DFT results

r²SCAN predicts that a (110) slab of MgScZr in I4mm (t_film = 11.3 Å) has a mean nearest-neighbour (NN) spacing of 3.060 Å, a z_max − z_min of the slab's atomic positions of 9.201 Å and a shortest interatomic contact of 2.984 Å.
r2SCAN+rVV10 gives NaCuAl2Te4 in I-4 a bulk elastic modulus of 43 GPa.
HISS gives Rh2Al3 in I4/mmm a theoretical band gap of 0.00 eV.
PBEsol, with HSE06's band energies gives AgCuGa2O4 in P-6m2 a relative contribution of acoustic phonons to the resistivity for conduction electrons, to the nearest 5 per cent of 10 %, an electron transport lifetime τ_tr of 56 fs, a μ_n from full matrix elements, maximum over axes of 260 cm²/Vs, a thermopower magnitude at an electron density of 10¹⁸ cm⁻³ from the same model of 340 uV/K, an n-type density-of-states effective mass from HSE06 bands of 0.47 m0 and an in-plane (basal) mobility of electrons in a uniaxial crystal of 180 cm²/Vs.
r²SCAN predicts that CaPdCd in Pnma has a ħω_p (intraband, unscreened) of 4.75 eV, a lowest principal unscreened plasma frequency of 4.53 eV, an energy of the lowest plasmon mode of 7.73 eV, a negative of the ratio of the real to the imaginary part of the permittivity at 633 nm of 0.78, a solar absorptance of an opaque sample of 33 % and a visible transmittance T_vis at a film thickness of 10 nm of 37 %.
r²SCAN predicts that La7Ru2Ge2 in Imm2 has a real part of the dielectric function at 633 nm of 2.3 and an absorptive part ε_2 of the complex permittivity for 633 nm light of 27.
r2SCAN+rVV10 predicts that ZnGaAlTe4 in I-4 has a lattice vibrational free energy at 50 K of 26 meV per atom, a lattice vibrational free energy at 100 K of 20 meV per atom, a lattice vibrational free energy at 200 K of -5 meV per atom, a lattice vibrational free energy at 298 K of -41 meV per atom, a lattice vibrational free energy at 600 K of -194 meV per atom and a lattice vibrational free energy at 1000 K of -456 meV per atom.
r2SCAN+rVV10 predicts that an InP(111)B (F-43m)/InSe(0001) (P-6m2) junction has a work of interfacial separation of 0.352 J/m2, a minimum distance across the interface d_min of 2.69 Å and an interfacial dipole of 0.227 eV.
r2SCAN, quasi-harmonic to first order predicts that Al2WN4 in R-3 has a r2SCAN-calculated average linear thermal expansivity at T = 300 K of 0.9 ppm/°C, a r²SCAN mean coefficient of linear thermal expansion (CLTE) between 300 and 1000 K of 2.3 ppm/°C, a r2SCAN Grüneisen parameter γ at 300 K of 0.24 and a constant-volume thermal pressure coefficient at 300 K from the r2SCAN functional of 0.49 MPa/K.
r²SCAN gives Ag2CuRhF6 in P21/c a magnetic moment of 0.00 Bohr magnetons per atom.
PBEsol+DMFT at 600 K with a fixed double counting predicts that Ti2SiC in P63/mmc has a relative DMFT spectral weight of the magnetic ions at the poorer gap edge (taken as 0 for no gap or a gap set by a wide band) of 0.00 %.
r2SCAN+rVV10 gives Cs3U2NpSe9 in P-3m1 a magnetic moment of 0.28 Bohr magnetons per atom.
r2SCAN+rVV10 predicts that Fr2CuO2 in I4/mmm has a Fermi-level DOS projected onto Cu 3d orbitals (per eV per Cu atom) of 1.15 and a Fermi-level DOS projected onto O 2p orbitals (per eV per O atom) of 1.00.
r²SCAN gives YSc2MgAu4 in R-3m an imaginary part of the interband dielectric function at 0.5 eV of 98, an imaginary part of the interband dielectric function at 0.75 eV of 82, an imaginary part of the interband dielectric function at 1 eV of 45, an imaginary part of the interband dielectric function at 1.25 eV of 22, an imaginary part of the interband dielectric function at 1.5 eV of 14 and an imaginary part of the interband dielectric function at 2 eV of 10.
r2SCAN+rVV10 predicts that Ag2CuSbSe4 in I-42m has a DOS at E_F with SOC of 0.12 per eV per atom.
HSE predicts that the zirconium–silicon complex (Zr_Hf–Si_Hf) in HfO2 in Pca21 has a (+1/0) defect level above the top of the valence band of 0.98 eV, a (+1/0) defect level below the bottom of the conduction band of 5.11 eV, a (0/−1) defect level above the top of the valence band of 4.95 eV, a (0/−1) defect level below the bottom of the conduction band of 1.13 eV, a (−1/−2) defect level above the top of the valence band of 5.05 eV and a (−1/−2) defect level below the bottom of the conduction band of 1.04 eV.
r²SCAN gives La2TiRh4Ge3 in P-4m2 a Fermi-level DOS projected onto La 5d orbitals (per eV per La atom) of 0.60, a Fermi-level DOS projected onto La 4f orbitals (per eV per La atom) of 0.082, a Fermi-level DOS projected onto Ti 3d orbitals (per eV per Ti atom) of 1.16, a Fermi-level DOS projected onto Rh 4d orbitals (per eV per Rh atom) of 0.31, a Fermi-level DOS projected onto Ge 4s orbitals (per eV per Ge atom) of 0.029 and a Fermi-level DOS projected onto Ge 4p orbitals (per eV per Ge atom) of 0.33.
r2SCAN+rVV10 with HSE06 band edges predicts that phosphorus incorporated on the silicon sublattice (P_Si) in SiSeS in P21/c has a 0–0 transition energy for hole capture starting from charge state 0 of 1.92 eV, a d_FC (hole capture, initial charge state 0) of 0.87 eV, a mean energy of the phonons coupled to hole capture by a centre of charge 0 of 28 meV, a HR factor S, lower limit (h⁺ capture, charge state 0) of 31.0, a classical nonradiative hole-trapping barrier (defect charge 0 before capture) of 0.31 eV and a peak photon energy emitted if hole capture by the 0 charge state is radiative of 1.04 eV.
r2SCAN shifted to the HSE06 gap predicts that TlSr3RhO6 in R-3c has a theoretical blueshift of the absorption onset from the bandgap of 0.80 eV, an E_onset (direct absorption, α = 10/μm) of 2.89 eV, a direct absorption coefficient at 589 nm of 0.043 per μm and a η_max of an ideal 0.5 μm thick solar cell (direct transitions only) of 8.5 %.
r²SCAN gives Sc5HfRh6 in Cmmm a closest Hf–Rh contact distance of 2.76 Å and a closest Sc–Rh contact distance of 2.77 Å.
r²SCAN predicts that Sc3CuSn3 in C2/m has an elastic tensor component C44 of 58.9 GPa, an elastic tensor component C55 of 22.0 GPa, an elastic tensor component C66 of 36.8 GPa and an elastic tensor component C15 of -4.1 GPa.
r²SCAN gives CoCuAl in I4mm (under uniaxial strain of -2.4% in the [110] direction) an average Poisson strain of 0.830 %.
r2SCAN+rVV10 gives amorphous aluminum silicon oxynitride (Al0.56Si0.44O1.067N0.436) (remark: a learned potential made the glass) a volumetric mass density of 2.95 g/cc.
r²SCAN gives LiTlZrF6 in P312 (remark: without LO-TO splitting) a highest-frequency Γ mode without LO–TO splitting of 574 cm^-1.
mTASK gives ZrRuSi4C6 in Pmm2 an average DOS within approximately ±0.4 eV of the Fermi level of 0.198 states/eV per atom.
r²SCAN predicts that AuS2TaO7 in Cmcm (remark: doubtful: it includes the strain energy of another functional's geometry) has a ΔH_f of -1.51 eV per atom.
r²SCAN predicts that Ti2FeNiSb2 in R3m (remark: signs depend on the cell's orientation) has a r33^ion of -0.08 pm/V, a r13^ion of 0.84 pm/V, a r22^ion of 0.81 pm/V and a r51^ion of 0.58 pm/V.
r2SCAN+U gives SrCo2V2O8 in I41cd a maximum local moment m_max of 2.58 μB, a magnetization of 0.00 T and an energy advantage of parallel spin alignment over the best alternative arrangement of -14 meV per magnetic atom.
r²SCAN predicts that a (110) slab of rock-salt SnAs (top layer a half layer of SnAs, then SnAs) has an outward relaxation of surface Sn atoms relative to the slab center of -0.26 Å and an outward relaxation of surface As atoms relative to the slab center of 0.07 Å.
DD-RSH-CAM predicts that nitrogen incorporated on the oxygen sublattice (N_O) in BaGa2Ge2O8 in P21/c (Wyckoff position 4e at (0.01, 0.08, 0.3)) has a (+3/+2) defect level above the top of the valence band of 2.74 eV, a (+3/+2) defect level below the bottom of the conduction band of 5.07 eV, a (0/−1) defect level above the top of the valence band of 5.26 eV and a (0/−1) defect level below the bottom of the conduction band of 2.55 eV.
HSE06 with spin–orbit coupling gives Ge3Te2Se in P3m1 an undoped thermopower at 300 K with ∇T along a of 237 uV/K, an undoped thermopower at 600 K with ∇T along a of 55 uV/K, an intrinsic Seebeck coefficient along the c axis at 600 K of -489 uV/K and an intrinsic Seebeck coefficient along the c axis at 900 K of -326 uV/K.
r²SCAN gives Ca3CuZn2 in Pnma a density of states at the Fermi level of 0.65 per eV per atom.